[DFT (r2SCAN)] NiIr3Ga3 in Cmmm, No. 65: unit-cell volume (Z = 4) = 405.7 Å³
[DFT (r2SCAN)] Na2Ag4Se2S in P-6m2, No. 187: unit-cell volume (9 atoms) = 200.2 Å³
[DFT-PBEsol] UNi2P2 in P4/nmm, No. 129: unit-cell volume (Z = 2) = 138.1 Å³
[PET-MAD-S 1.6 (machine-learned potential)] Ni2Ge in P63/mmc, No. 194: unit-cell volume = 68.87 Å³, number of formula units Z = 2, volume per atom = 11.48 Å³
[SOGGA] Zr8Pt2AgAu in I4/mmm, No. 139: unit-cell volume = 476.5 Å³, number of atoms in the cell = 24
[DFT-PBEsol] W2MoO9 in Cmmm, No. 65: unit-cell volume = 357.3 Å³, number of formula units Z = 2, volume per atom = 14.89 Å³
[HSEsol] K8NaAg7Bi8Cl40 in C2, No. 5: unit-cell volume = 3972 Å³, number of atoms in the cell = 128, volume per atom = 31.03 Å³
[DFT (r2SCAN)] ordered AcLuTe0.5S2.5 in Amm2, No. 38: unit-cell volume = 528.8 Å³, number of atoms in the cell = 20, volume per atom = 26.44 Å³
[PET-MAD-S 1.6 (machine-learned potential)] chalcopyrite AgGaSe2 in I-42d: unit-cell volume (Z = 4) = 397.9 Å³
[DFT (r2SCAN)] Mg4Sc5Ni in P4/mmm, No. 123: unit-cell volume = 218.6 Å³, number of formula units Z = 1
[DFT (r2SCAN)] FeCr2S4 in C2/m, No. 12: unit-cell volume (Z = 2) = 189.8 Å³
[DFT (r2SCAN)] LiScZr2O6 in Pmn21, No. 31: unit-cell volume = 242.8 Å³, number of formula units Z = 2
[DFT-PBE] ErIr2Si in Pnma: unit-cell volume (16 atoms) = 266.6 Å³, volume per atom = 16.66 Å³
[DFT-PBEsol] InGa2N3 in I-4m2: unit-cell volume (12 atoms) = 151.7 Å³
[DFT-PBEsol] MnCoP in Pnma, No. 62: unit-cell volume (12 atoms) = 130.0 Å³
[DFT (r2SCAN)] Mn2RuGa3 in P4/mmm, No. 123: unit-cell volume (6 atoms) = 85.06 Å³
[DFT-PBEsol] zeta′-Au5Sn: unit-cell volume (hexagonal axes) = 321.5 Å³, number of formula units Z = 3
[PBE+U] ZnFeAlO4 in Imma, No. 74: unit-cell volume (Z = 4) = 292.3 Å³, volume per atom = 10.44 Å³
[DFT (LDA)] hcp Ti: unit-cell volume (2 atoms) = 32.21 Å³
[PET-OMat-S (machine-learned potential)] Sc4FeZnAlGa in R3m: unit-cell volume (hexagonal axes) = 436.1 Å³, number of atoms in the cell = 24
[DFT (r2SCAN)] Ca4HfN4 in Cmcm: unit-cell volume (Z = 4) = 610.9 Å³
[r2SCAN+rVV10] Sr18AgAu32 in Pmm2: unit-cell volume (Z = 1) = 1304 Å³
[r2SCAN+SOC] TiVW2N2 in Imm2: unit-cell volume = 137.6 Å³, number of atoms in the cell = 12, volume per atom = 11.47 Å³
[DFT (r2SCAN)] Li3Sr4As3F2 in R3m, No. 160: unit-cell volume (hexagonal axes, 36 atoms) = 788.8 Å³, volume per atom = 21.91 Å³